According to DFT-r2SCAN, HfNb7N8 (Cmmm) has a unit-cell volume (32 atoms) of 347.4 Å³.
At the DFT-r2SCAN level, CdAs2 (cadmium diarsenide) (P-3m1) shows a unit-cell volume (3 atoms) of 66.11 Å³ and a volume per atom of 22.04 Å³.
According to PET-OMat-S+D3(BJ) (machine-learned potential), Sc3In2N5 (I4/mmm) has a unit-cell volume (20 atoms) of 237.1 Å³ and a volume per atom of 11.85 Å³.
According to DFT-r2SCAN, La3Fe2N3P2 (I4/mmm) has a unit-cell volume (20 atoms) of 305.8 Å³.
At the DFT-r2SCAN level, MnAg4Au4Cu2 (Cm) shows a unit-cell volume of 356.6 Å³ and a number of atoms in the cell of 22.
According to r²SCAN+D4, tetragonal silver indium selenide has a unit-cell volume (16 atoms) of 443.8 Å³.
According to DFT-PBEsol, Ba9Bi2AsO3 (P-3m1) has a unit-cell volume (Z = 1) of 452.1 Å³.
According to DFT-r2SCAN, AgZn6AlTe2S6 (Cm) has a unit-cell volume of 709.8 Å³ and a number of formula units Z of 2.